SevenNet-l3i5 (machine-learned potential) predicts that Hf3NbN4 in Pm-3m has a unit cell volume of 91.90 Å³ and a number of atoms in the cell of 8.
PBEsol gives Sr2PbMnO6 in P-3m1 (remark: not the ground state) a unit-cell volume (Z = 1) of 147.2 Å³.
OFR2 gives PuGe3 in Pm-3m (remark: not the ground state) a unit-cell volume of 74.13 Å³ and a number of formula units Z of 1.
r²SCAN+rVV10 predicts that PbCuAsO4 in P-1 has a unit-cell volume (Z = 2) of 205.8 Å³.
r2SCAN predicts that ordered GaSb0.75P0.25 in P-43m has a conventional cell volume of 211.7 Å³ and a number of atoms in the cell of 8.
r2SCAN gives Na3Y2ScS6 in C2/m a volume of the conventional unit cell (Z = 2) of 523.7 Å³.
PET-MAD-S 1.6 (machine-learned potential) gives In2GaNAs2 in P3m1 a unit cell volume of 131.4 Å³, a number of atoms in the cell of 6 and a volume per atom of 21.90 Å³.
r2SCAN predicts that FePd2Au in P4/mmm (remark: doubtful: it relaxed to a cell whose proportions differ from the given one's by over 8%) has a volume of the unit cell (4 atoms) of 60.42 Å³.
rev-vdW-DF2 gives GaAlN2 in P3m1 a unit cell volume of 44.76 Å³ and a number of formula units Z of 1.
SCAN predicts that CsTlCl3 in Fm-3m has a conventional cell volume of 1373 Å³, a number of formula units Z of 8 and a volume per atom of 34.32 Å³.
SevenNet-l3i5 (machine-learned potential) gives L12 MnNi3 a cell volume V (4 atoms) of 45.16 Å³.
optPBE-vdW predicts that ordered Cs0.5Rb0.5LiTe in P4mm has a unit cell volume (6 atoms) of 206.2 Å³.